DFT results

formula	symmetry	theory	result
half-Heusler YPtBi	-	GGA-PBE	unit-cell volume 306.9 Å³; number of atoms in the cell 12; volume per atom 25.57 Å³
Hf3SnO8	I-42m	GGA-PBE	unit-cell volume (24 atoms) 277.0 Å³
PbHfO3	Pbam	MS2	unit-cell volume 556.8 Å³; number of formula units Z 8
TlCuMoSe2S2	C2	r²SCAN	unit-cell volume 379.5 Å³; number of atoms in the cell 14
Mg3ZnO4	C2/m	GGA-PBEsol	unit-cell volume (16 atoms) 151.0 Å³
pyrite-type OsTe2	-	LAK	unit-cell volume 277.8 Å³; number of atoms in the cell 12
LaTaN2O	Pbcm	GGA-PBEsol	unit-cell volume 259.2 Å³; number of atoms in the cell 20
Ru4Al3In9	P1	r²SCAN	unit-cell volume 336.3 Å³; number of formula units Z 1; volume per atom 21.02 Å³
Ca2MgPd4Ga3	P-4m2	r²SCAN	unit-cell volume (Z = 1) 189.9 Å³
MgZn4SSe4	I-4m2	r2SCAN+rVV10	unit-cell volume 449.0 Å³; number of formula units Z 2; volume per atom 22.45 Å³
LiNi5Si3	P63/mcm	r²SCAN	unit-cell volume (18 atoms) 194.9 Å³
BiSb3I12	R3	PBE+D3(BJ)	unit-cell volume (hexagonal axes, Z = 3) 1960 Å³